SrYCuFeO5 in P4mm
functional: r²SCAN+U
shear modulus G: 66 GPa
modulus of elasticity: 169 GPa

Mn3Rh4Si in I4/mmm
functional: r²SCAN
electronic density of states at the Fermi level N(EF): 0.54 per eV per atom

CsLi2AcSb2 in P-3m1
functional: r²SCAN+rVV10
Li quadrupolar coupling constant CQ (absolute value): 0.259 MHz
highest ν_NQR(Li): 0.129 MHz
electric field gradient (EFG) Vzz at actinium nuclei: 0.97 ×10²¹ V/m²
asymmetry parameter of the electric field gradient at Ac: 0.00
electric field gradient (EFG) Vzz at antimony nuclei: 1.94 ×10²¹ V/m²
asymmetry parameter of the electric field gradient at Sb: 0.00

CdAlSbTe in R3m, Al vacancy
functional: r²SCAN+rVV10 with HSE06 band edges
remark: further charges may be stable
(−2/+1) level relative to the valence band maximum: 0.61 eV
(−2/+1) level's depth below the conduction band minimum: 1.17 eV
(−3/−2) level relative to the valence band maximum: 1.16 eV
(−3/−2) level's depth below the conduction band minimum: 0.62 eV

Rb2FeF5 in Pnma
functional: HSE06
calculated energy gap: 5.21 eV

AuAg8 in I4/mmm
functional: vdW-DF
density of states N(E) averaged over approximately EF ± 0.2 eV: 0.249 states/eV per atom

1L-CaFI/1L-molybdenum ditelluride
functional: r²SCAN+rVV10 with HSE06 band edges
conduction band offset ΔEc (positive if lower in the bottom layer): 1.86 eV

Cu7Ag in P-6m2, under biaxial strain of -1.5% in the (10-10) plane
functional: r²SCAN
density of states N(E) averaged over approximately EF ± 0.2 eV: 0.317 states/eV per atom
E(ε) − E(0): 3.647 meV per atom
mean in-plane stress σ∥ (positive = tensile): -3.143 GPa